Computed values

crystal	space group	theory	result
AlCCrV	R3m	r2SCAN	electric field gradient (EFG) Vzz at vanadium nuclei 1.07 ×10²¹ V/m²; asymmetry parameter of the electric field gradient at V 0.91; magnitude of the V quadrupole coupling constant 1.34 MHz; V NQR frequency ν_NQR (highest line) 0.262 MHz; electric field gradient (EFG) Vzz at chromium nuclei -0.87 ×10²¹ V/m²; asymmetry parameter of the electric field gradient at Cr 0.86
URuH5	Immm	r2SCAN	electric field gradient (EFG) Vzz at ruthenium nuclei 17.5 ×10²¹ V/m²; asymmetry parameter of the electric field gradient at Ru 0.16; magnitude of the Ru quadrupole coupling constant 195 MHz; Ru NQR frequency ν_NQR (highest line) 58.2 MHz
AgCaCl6Mo	P-31c	r2SCAN+U+rVV10	electric field gradient (EFG) Vzz at silver nuclei -0.152 ×10²¹ V/m²; asymmetry parameter of the electric field gradient at Ag 0.00; electric field gradient (EFG) Vzz at calcium nuclei 0.95 ×10²¹ V/m²; asymmetry parameter of the electric field gradient at Ca 0.00; magnitude of the Ca quadrupole coupling constant 0.936 MHz; Ca NQR frequency ν_NQR (highest line) 0.201 MHz
BiMnO8Pa2	I-4	r2SCAN	electric field gradient (EFG) Vzz at bismuth nuclei 16.6 ×10²¹ V/m²; asymmetry parameter of the electric field gradient at Bi 0.00; magnitude of the Bi quadrupole coupling constant 169 MHz; Bi NQR frequency ν_NQR (highest line) 28.2 MHz; electric field gradient (EFG) Vzz at manganese nuclei -5.22 ×10²¹ V/m²; asymmetry parameter of the electric field gradient at Mn 0.00
GdRh3Si2	P6/mmm	r2SCAN	electric field gradient (EFG) Vzz at silicon nuclei -3.88 ×10²¹ V/m²; asymmetry parameter of the electric field gradient at Si 0.00
τ-boride B6Co20Ti3	-	r2SCAN	electric field gradient (EFG) Vzz at boron nuclei 0.28 ×10²¹ V/m²; asymmetry parameter of the electric field gradient at B 0.00; magnitude of the B quadrupole coupling constant 0.273 MHz; B NQR frequency ν_NQR (highest line) 0.136 MHz
SnTi5	P-62m	r2SCAN	electric field gradient (EFG) Vzz at tin nuclei -2.26 ×10²¹ V/m²; asymmetry parameter of the electric field gradient at Sn 0.00
ordered K0.5Li1.5PaSe3	C2/m	r2SCAN+rVV10	electric field gradient (EFG) Vzz at potassium nuclei -1.27 ×10²¹ V/m²; asymmetry parameter of the electric field gradient at K 0.50; magnitude of the K quadrupole coupling constant 1.85 MHz; K NQR frequency ν_NQR (highest line) 0.964 MHz